First-principles data

PBEsol+DMFT run on NiSrSi (P4/nmm, no. 129) finished: electronic specific heat coefficient Cel/T = 4.680 mJ/(mol K²)
PBEsol+DMFT run on Rh5V, (010)-oriented film, thickness: approx. 11 Å finished: electronic specific heat coefficient Cel/T = 16.068 mJ/(mol K²)